DFT results

| Crystal | Symmetry | Theory | Net magnetic moment [μB/atom] |
|---|---|---|---|
| K$_2$AgPdF$_6$ | Fm$\bar{3}$m | DFT-r2SCAN | 0.10 |
| NaLa2CoO6 | P21/c | r2SCAN+U | 0.00 |